First-principles data

Formula, Symmetry, Theory, Result
strontium lithium nitridoaluminate, P1̄, HSEsol, volume of the unit cell (Z = 4) 404.3 Å³; volume per atom 11.23 Å³
Ga₂Al₂B₂Sb₅P, C2, r2SCAN, cell volume 569.6 Å³; number of atoms in the cell 24